DFT results

r2SCAN gives MgAg2Zn2Ga2 (space group C2/m, #12) an EFG Vzz (Zn) of -1.59 ×10²¹ V/m², an EFG asymmetry (Zn) of 0.91, an abs(CQ) for Zn of 4.68 MHz, a max. NQR freq. (Zn) of 1.26 MHz, an EFG Vzz (Ga) of -5.92 ×10²¹ V/m² and an EFG asymmetry (Ga) of 0.63.